First-principles data

Na3CeY2S6 [C2/m] was studied in r2SCAN, where its energy above hull (E_hull) equals 4 meV/atom, its cohesive energy equals 4.89 eV/atom and its crystallographic density Dx equals 3.42 g cm⁻³.
KNaB₂Cl₈ [R-3] was studied in r²SCAN+rVV10, where its energy above hull (E_hull) equals 0.0 meV/atom, its cohesive energy equals 3.64 eV/atom and its crystallographic density Dx equals 2.23 g cm⁻³.
K2AcReO6 [Fm-3m] was studied in r2SCAN, where its energy above hull (E_hull) equals 61 meV/atom, its cohesive energy equals 5.35 eV/atom, its crystallographic density Dx equals 5.98 g cm⁻³ and its formation energy per atom including spin-orbit coupling equals -2.360 eV/atom.
Within r2SCAN, Li₂HgInF₈ [I-4m2] is found to have an energy above hull (E_hull) of 43 meV/atom, a cohesive energy of 3.48 eV/atom, a crystallographic density Dx of 5.25 g cm⁻³ and a formation energy per atom including spin-orbit coupling of -2.394 eV/atom.
MgHfNi₂Bi₂ [I-42d] was studied in r2SCAN, where its energy above hull (E_hull) equals 0.0 meV/atom, its cohesive energy equals 4.02 eV/atom, its crystallographic density Dx equals 10.29 g cm⁻³ and its formation energy per atom including spin-orbit coupling equals -0.319 eV/atom.
C₇H₁₄BrNO [P-1] was studied in r²SCAN+rVV10, where its energy above hull (E_hull) equals 183 meV/atom, its cohesive energy equals 4.20 eV/atom and its crystallographic density Dx equals 1.60 g cm⁻³.
Within r²SCAN+U, TlCaCeBr₆ [P-31c] is found to have an energy above hull (E_hull) of 25 meV/atom and a crystallographic density Dx of 4.13 g cm⁻³.
Within r²SCAN+U, CoPO₄ [Pca2₁] is found to have an energy above hull (E_hull) of 71 meV/atom and a crystallographic density Dx of 2.80 g cm⁻³.
AgCuAl₂Se₄ [I-42m] was studied in r2SCAN, where its energy above hull (E_hull) equals 34 meV/atom, its cohesive energy equals 3.72 eV/atom and its crystallographic density Dx equals 4.88 g cm⁻³.
Within r²SCAN+rVV10, Sr2SnTe4 [Ama2] is found to have an energy above hull (E_hull) of 48 meV/atom, a cohesive energy of 3.68 eV/atom, a crystallographic density Dx of 5.17 g cm⁻³ and a formation energy per atom including spin-orbit coupling of -1.196 eV/atom.
Li₂SrNiH₈ [P-3m1] was studied in r2SCAN, where its energy above hull (E_hull) equals 14 meV/atom, its cohesive energy equals 2.72 eV/atom and its crystallographic density Dx equals 2.51 g cm⁻³.
Within r2SCAN, BaP₂TeO₈ [C2/m] is found to have an energy above hull (E_hull) of 49 meV/atom, a cohesive energy of 5.10 eV/atom, a crystallographic density Dx of 4.21 g cm⁻³ and a formation energy per atom including spin-orbit coupling of -2.277 eV/atom.
PaIBr₂ [Imm2] was studied in r²SCAN+rVV10, where its energy above hull (E_hull) equals 64 meV/atom, its cohesive energy equals 4.22 eV/atom, its crystallographic density Dx equals 5.92 g cm⁻³ and its formation energy per atom including spin-orbit coupling equals -1.373 eV/atom.
Within r²SCAN+U, LaNiPuO6 [P-31c] is found to have an energy above hull (E_hull) of 99 meV/atom and a crystallographic density Dx of 6.98 g cm⁻³.
PbSeO₃ [P2₁/m] was studied in r²SCAN+rVV10, where its energy above hull (E_hull) equals 0.0 meV/atom, its cohesive energy equals 4.03 eV/atom, its crystallographic density Dx equals 7.14 g cm⁻³ and its formation energy per atom including spin-orbit coupling equals -1.092 eV/atom. In experiments on PbSeO3 (P21/m), the density is 7.07 g/cm³ (molybdomenite, monoclinic, directly measured density) and the formation enthalpy is -127.3 kcal/mol (298 K).
Within r²SCAN+rVV10, RbAtCl₄ [I4/mcm] is found to have an energy above hull (E_hull) of 0.0 meV/atom, a crystallographic density Dx of 3.56 g cm⁻³ and a formation energy per atom including spin-orbit coupling of -1.205 eV/atom.